First-principles data

DFT-PBEsol run on CdZnTe2 (R3m) finished: unit-cell volume (hexagonal axes) = 369.0 Å³, number of atoms in the cell = 12, volume per atom = 30.75 Å³
r²SCAN+SOC run on Ta2SiC (Immm, No. 71) finished: unit-cell volume (8 atoms) = 116.9 Å³
PET-MAD-S 1.6 (machine-learned potential) run on Si4GeC3 (P3m1) finished: unit-cell volume = 105.4 Å³, number of atoms in the cell = 8
DFT-PBEsol run on MoPd2 (Immm, No. 71) finished: unit-cell volume (Z = 2) = 87.14 Å³
DFT-PBE run on TaNbO5 (P2/m, No. 10) finished: unit-cell volume (14 atoms) = 249.9 Å³, volume per atom = 17.85 Å³
rigid-ion Morse (force field) run on Ba2Ca4TiO8 (I4/mmm, No. 139) finished: unit-cell volume (30 atoms) = 494.2 Å³
r²SCAN0 run on GdRh (Pm-3m, No. 221) finished: unit-cell volume = 41.68 Å³, number of formula units Z = 1
DFT (LDA) run on NaSr2AcTe2Se2 (P2/m, No. 10) finished: unit-cell volume = 253.3 Å³, number of formula units Z = 1, volume per atom = 31.66 Å³